When V₄FeGe₃ (vanadium iron germanide) (I4/mcm, #140) is calculated with DFT-r2SCAN, the total magnetic moment per formula unit is 2.88 μB.
We ran DFT-r2SCAN on Hf₃P₄ (hafnium phosphide) (I4̄3d, #220) and found that its net moment per formula unit is 0.00 μB.
When Sr₅VSb₄ (strontium vanadium antimonide) (P1, #1) is calculated with DFT-r2SCAN, the total spin moment is 0.21 μB per formula unit.
When Ti₂Se₃ (titanium selenide) (C2/c, #15) is calculated with DFT-r2SCAN, the total spin moment per formula unit is 0.00 μB.
When Ca₂Ir₂Al intermetallic (C2/c, #15) is calculated with DFT-r2SCAN, the magnetic moment per formula unit is 0.00 μB.
When Ca₂SnI₃ (calcium tin iodide) (P3m1, #156) is calculated with r2SCAN+rVV10, the net magnetic moment per formula unit is 0.00 μB.
When ullmannite-type PdSbTe is calculated with DFT-r2SCAN, the magnetic moment is 0.00 μB/formula unit.
We ran r2SCAN+U on CrTcOF₅ (Pc, #7) and found that its net magnetic moment is 0.00 μB per formula unit.
We ran HSE06+D3 on CdAl₂SnAs₄ (cadmium aluminum tin arsenide) (I4̄2m, #121) and found that its total magnetic moment is 0.00 μB/formula unit.
We ran DFT-r2SCAN on Co2Bi2Cr2O9 (P21/c) and found that its magnetic moment is 0.00 μB/formula unit.
When HgCdSiTe4 (I-4) is calculated with DFT-r2SCAN, the magnetic moment is 0.00 μB/formula unit.
We ran DFT-r2SCAN on Zr₃TlO (zirconium thallium oxide) (Cmcm, #63) and found that its net moment is 0.00 μB/formula unit.
When CsK₂ScV₂O₈ (P3̄m1, #164) is calculated with r2SCAN+rVV10, the net magnetic moment is 0.00 μB/formula unit.
We ran DFT-PBE on CrVBi2 (P-3m1) (remark: another spin order may be lower) and found that its total spin moment is 4.81 μB/formula unit.
When ScTeI (Pmmn) is calculated with r2SCAN+rVV10, the net magnetic moment is 0.00 μB per formula unit.
When Re₅CN₂ (P6̄m2, #187) is calculated with DFT-r2SCAN, the net magnetic moment is 0.00 μB/formula unit.
When coesite (SiO₂) is calculated with DFT-r2SCAN, the total spin moment is 0.00 μB per formula unit.
We ran DFT-r2SCAN on Lu₂HfN₃ (lutetium hafnium nitride) (P3̄m1, #164) and found that its magnetic moment is 0.00 μB per formula unit.
We ran DFT-PBEsol on Co₂CuIn₄ intermetallic (C2/m, #12) (remark: another spin order may be lower) and found that its total magnetic moment is 1.94 μB/formula unit.
When CrMnSb₂ (chromium manganese antimonide) (P3̄m1, #164) is calculated with AM05, the total spin moment is 5.72 μB/formula unit.
We ran r2SCAN+rVV10 on AcSbO (P4/nmm, #129) and found that its magnetic moment is 0.00 μB per formula unit.
When FeAm₃O₆ (iron americium oxide) (Cmc2₁, #36) is calculated with r2SCAN+U, the magnetic moment per formula unit is 13.0 μB.
We ran r2SCAN+rVV10 on K4Y3NpS8 (R-3m) and found that its total spin moment is 4.0 μB/formula unit.
We ran AM05+U+SOC on Cs2CuPbF6 (Fm-3m) (remark: other calculations of this phase find no net moment) and found that its net moment per formula unit is 1.00 μB.
When cubic perovskite EuTiO₃ is calculated with r2SCANh (remark: in its own antiferromagnetic order), the net magnetic moment is 0.00 μB/formula unit.
When Ba₂TiMoS₆ (barium titanium molybdenum sulfide) (P3̄m1, #164) is calculated with DFT (LDA), the net magnetic moment is 0.00 μB/formula unit.
We ran DFT-r2SCAN on BaFe₄As₄ (barium iron arsenide) (Pmm2, #25) and found that its total spin moment per formula unit is 0.00 μB.
When Ba₂Zr₇O₁₆ (barium zirconium oxide) (R3̄, #148) is calculated with DFT-r2SCAN, the net moment is 0.00 μB/formula unit.
We ran DFT-r2SCAN on CaFePH (P4/nmm, #129) and found that its total magnetic moment per formula unit is 0.00 μB.
We ran DFT (LDA) on TiNiTl (P-62m) and found that its magnetic moment per formula unit is 0.15 μB.
We ran DFT-r2SCAN on Nb₂Ag₂Hg₇Pb₅S₄ (P3̄m1, #164) and found that its magnetic moment is 0.00 μB per formula unit.
We ran DFT-r2SCAN on TcGaSi (technetium gallium silicide) (P4/nmm, #129) and found that its net moment is 0.00 μB per formula unit.